DFT results

Formula, Space group, Functional, Remark, Result
Cd2OTe, I-42d, Boltzmann equation in r2SCAN+rVV10, without scattering by electrons, "ratio of maximum to minimum directional lattice thermal conductivity at 300 K from the Boltzmann transport equation with the r2SCAN functional 1.09; worst-direction phonon thermal conductivity kph at 300 K (Boltzmann transport, r2SCAN) 1.88 W/mK; mean phonon thermal conductivity κph at 300 K calculated using r2SCAN with van der Waals corrections 1.99 W/mK"
AuGd3O6, P-1, Boltzmann equation in r2SCAN, without scattering by spins, "ratio of maximum to minimum directional lattice thermal conductivity at 300 K from the Boltzmann transport equation with the r2SCAN functional 1.48; worst-direction phonon thermal conductivity kph at 300 K (Boltzmann transport, r2SCAN) 5.25 W/mK; average lattice thermal conductivity at 300 K (r2SCAN) 6.65 W/mK"
Cd8Te7Se, F-43m, Boltzmann equation in r2SCAN+rVV10, -, "ratio of maximum to minimum directional lattice thermal conductivity at 300 K from the Boltzmann transport equation with the r2SCAN functional 1.00; worst-direction phonon thermal conductivity kph at 300 K (Boltzmann transport, r2SCAN) 3.76 W/mK; r2SCAN Boltzmann-equation mean phonon linewidth relative to frequency at 300 K 2.85 %; average lattice thermal conductivity at 300 K from the Boltzmann transport equation with r2SCAN 3.76 W/mK"
GdAgTe2, P-421m, Boltzmann equation in r2SCAN, without scattering by spins, "ratio of maximum to minimum directional lattice thermal conductivity at 300 K from the Boltzmann transport equation with the r2SCAN functional 1.02; worst-direction phonon thermal conductivity kph at 300 K (Boltzmann transport, r2SCAN) 0.97 W/mK; average lattice thermal conductivity at 300 K from the Boltzmann transport equation with r2SCAN 0.98 W/mK; direction-averaged κL (r2SCAN, 300 K, 50 nm grains) 0.6 W/mK"
Ba2SiSb4, P-1, Boltzmann equation in r2SCAN, "without scattering by electrons; metallic, and in good metals electrons carry most of the heat; the lattice part leaves out scattering by electrons, so may be too high", "ratio of maximum to minimum directional lattice thermal conductivity at 300 K from the Boltzmann transport equation with the r2SCAN functional 1.52; worst-direction phonon thermal conductivity kph at 300 K (Boltzmann transport, r2SCAN) 0.96 W/mK; average lattice thermal conductivity at 300 K from the Boltzmann transport equation with r2SCAN 1.14 W/mK"
Mo3Te3Br, R-3, Boltzmann equation in r2SCAN+rVV10, "without scattering by electrons; metallic, and in good metals electrons carry most of the heat; the lattice part leaves out scattering by electrons, so may be too high", "ratio of maximum to minimum directional lattice thermal conductivity at 300 K from the Boltzmann transport equation with the r2SCAN functional 1.10; worst-direction phonon thermal conductivity kph at 300 K (Boltzmann transport, r2SCAN) 4.81 W/mK; average lattice thermal conductivity at 300 K from the Boltzmann transport equation with r2SCAN 5.12 W/mK; average lattice thermal conductivity at 300 K for a grain size of 20 nm (r2SCAN+rVV10) 1.05 W/mK"